First-principles data

Compound & Symmetry & Method & Result \\
\hline
PrReOsSi₂ (praseodymium rhenium osmium silicide) & I4̄m2 & r²SCAN & conventional cell volume 178.3 Å³; number of formula units Z 2; volume per atom 17.83 Å³ \\
SrZnSi (strontium zinc silicide) & P6₃/mmc & MACE-MPA-0 (machine-learned potential) & conventional cell volume (6 atoms) 145.7 Å³ \\
MgPb2Se3 & P-3m1 & r²SCAN & conventional cell volume 158.8 Å³; number of formula units Z 1 \\
Tl₂PbBr₂I₂ & C2/m & HSE06 & conventional cell volume (Z = 2) 570.1 Å³ \\
CdSc2InN & P4/mmm & HSE06 & conventional cell volume 91.29 Å³; number of atoms in the cell 5; volume per atom 18.26 Å³ \\
Sr₃Cd₂SnGe (strontium cadmium tin germanide) & C2/c & PET-OMat-S (machine-learned potential) & conventional cell volume (Z = 4) 910.9 Å³; volume per atom 32.53 Å³ \\
KAg₂SbSe₄ & I4̄2m & r²SCAN+rVV10 & conventional cell volume (Z = 2) 445.6 Å³; volume per atom 27.85 Å³ \\
Lu2S3 & R-3c & r²SCAN+rVV10 & conventional cell volume (hexagonal axes, Z = 6) 702.6 Å³ \\